Simulation summary

| Crystal | Symmetry | Theory | Result |
|---|---|---|---|
| PtPd | #59 | PBEsol | bulk modulus B 248 GPa |
| AcThPO2 | P3m1 | r2SCAN | volume 20.8 Å^3/atom |